DFT results

AuRbO2 (space group Cmcm) by DFT-r2SCAN => unit cell volume (Z = 4) 346.4 Å³
MgCr3VTe8 (space group R3m) by PET-OMat-S (machine-learned potential) => unit cell volume (hexagonal axes, Z = 3) 1071 Å³
Ti5AgLi12Si6O29 (space group Cm) by DFT-r2SCAN => unit cell volume (Z = 2) 1102 Å³
Cd2Pb3Te5 (space group R-3m) by DFT-r2SCAN => unit cell volume (hexagonal axes) 961.7 Å³, number of atoms in the cell 30
PdSrF6 (space group R-3m) by PET-MAD-S 1.6 (machine-learned potential) => unit cell volume (hexagonal axes) 314.0 Å³, number of formula units Z 3
Zn2MgO3 (space group P3m1) by optB88-vdW => unit cell volume 73.36 Å³, number of formula units Z 1
celestine (SrSO4) (space group Pnma) by DFT-HSE06 => unit cell volume (Z = 4) 313.2 Å³, volume per atom 13.05 Å³
Zn3SeTe2 (space group P3m1) by DFT-r2SCAN => unit cell volume (12 atoms) 319.2 Å³, volume per atom 26.60 Å³
Ru2LaP2 (space group I4/mmm) by DFT-r2SCAN => unit cell volume (10 atoms) 177.9 Å³
Co2B6O9F3(NO3) (space group P3) by r2SCAN+U+rVV10 => unit cell volume 237.1 Å³, number of formula units Z 1, volume per atom 9.880 Å³
Sc2Te3 (space group Immm) by DFT-PBEsol => unit cell volume (Z = 2) 288.4 Å³
Be4ZnTe5 (space group I-4) by DFT-r2SCAN => unit cell volume 474.6 Å³, number of atoms in the cell 20